First-principles data

We ran r2SCAN on hexagonal NiSn (P6/mmm, No. 191) and found that its rigidity modulus is 51.1 GPa, its E is 135 GPa, its negative ratio of transverse to axial strain is 0.32, its theoretical density is 8.64 g/cm³, its bulk modulus −V(∂P/∂V) is 125 GPa and its A^U is 0.22. When rhombohedral Mn9Al (R-3m, No. 166) is calculated with r2SCAN, the rigidity modulus is 50 GPa and the E is 125 GPa. When monoclinic Ca3Al2As4 (C2/c, No. 15) is calculated with r2SCAN, the rigidity modulus is 34 GPa and the E is 85 GPa. We ran r2SCAN on Ca2ZnSn3 (P63/mmc) and found that its rigidity modulus is 27.5 GPa, its E is 68.2 GPa, its negative ratio of transverse to axial strain is 0.24, its theoretical density is 5.03 g/cm³, its bulk modulus −V(∂P/∂V) is 39.4 GPa and its A^U is 0.61. We ran r2SCAN on orthorhombic CaAuZnGa2 (Imm2, No. 44) and found that its rigidity modulus is 27.4 GPa, its E is 73.2 GPa, its negative ratio of transverse to axial strain is 0.34, its theoretical density is 7.50 g/cm³, its bulk modulus −V(∂P/∂V) is 73.8 GPa and its A^U is 0.29. When monoclinic ordered CdSn0.25Ge0.5Si0.25As2 (P2, No. 3) is calculated with r²SCAN+rVV10, the rigidity modulus is 30 GPa and the E is 78 GPa. We ran r²SCAN+U on monoclinic Cr3Sb(PO4)4 (Pm, No. 6) and found that its rigidity modulus is 38.0 GPa, its E is 95.3 GPa, its negative ratio of transverse to axial strain is 0.26, its theoretical density is 3.96 g/cm³, its bulk modulus −V(∂P/∂V) is 61.3 GPa and its A^U is 2.0. When monoclinic Cu2S (P21, No. 4) is calculated with r²SCAN+rVV10, the rigidity modulus is 29 GPa and the E is 81 GPa. When tetragonal Ti4ZnIn3 (P4/mmm, No. 123) is calculated with r2SCAN, the rigidity modulus is 64 GPa and the E is 158 GPa. When orthorhombic YMn6Al6 (Imm2, No. 44) is calculated with r2SCAN, the rigidity modulus is 78.8 GPa, the E is 182 GPa, the negative ratio of transverse to axial strain is 0.15, the theoretical density is 4.75 g/cm³, the bulk modulus −V(∂P/∂V) is 87.4 GPa and the A^U is 0.12. We ran r2SCAN on tetragonal Ni2RhP (I-4, No. 82) and found that its rigidity modulus is 49 GPa and its E is 136 GPa. We ran r2SCAN on orthorhombic LaPtAl2 (Cmcm, No. 63) and found that its rigidity modulus is 46.2 GPa, its E is 118 GPa, its negative ratio of transverse to axial strain is 0.28, its theoretical density is 7.53 g/cm³, its bulk modulus −V(∂P/∂V) is 88.0 GPa and its A^U is 0.60.